First-principles data

BaSr₂CaCu intermetallic (space group P4/mmm, no. 123) / DFT (r2SCAN) / bulk modulus 17 GPa
TiReO₄ (titanium rhenium oxide) (space group C2/m, no. 12) / DFT (r2SCAN) / bulk modulus 238 GPa
Sc₂Co₃Pt intermetallic (space group R-3m, no. 166) / DFT (PBEsol) / bulk modulus 167 GPa
Mn₄Ni₄BiSb₃ (manganese nickel bismuth antimonide) (space group P-43m, no. 215) / PET-OMat-S (machine-learned potential) / bulk modulus 95 GPa
IrInSn (space group F-43m) / DFT (r2SCAN) / bulk modulus 126 GPa
Ti₃V₂WP₆O₂₄ (space group R3, no. 146) / r²SCAN+U / bulk modulus 135 GPa
ZnMnInS₄ (zinc manganese indium sulfide) (space group Imma, no. 74) / DFT (r2SCAN) / bulk modulus 80 GPa
Zr₂ON₂ (space group P1, no. 1) / DFT (r2SCAN) / bulk modulus 212 GPa
TiMoCu₂Ge₄ (titanium molybdenum copper germanide) (space group P4mm, no. 99) / DFT (PBEsol) / bulk modulus 150 GPa
CeCo₄B₄ (cerium cobalt boride) (space group P4₂/nmc, no. 137) / DFT (r2SCAN) / bulk modulus 231 GPa
CuInSnSe₄ (copper indium tin selenide) (space group Imma, no. 74) / r²SCAN+rVV10 / bulk modulus 68 GPa
skutterudite Fe₄CeP₁₂ / DFT (r2SCAN) / bulk modulus 169 GPa; vs experimental value: bulk modulus 162 GPa (filled skutterudite, high-pressure X-ray diffraction)